## Ti2NbB4 (Immm)
MS0 results
DOS within ~0.2 eV of EF: 0.276 states/eV per atom

## CaYLi2Ga2 (P-3m1)
DFT (r2SCAN) results
DOS within ~0.2 eV of EF: 0.615 states/eV per atom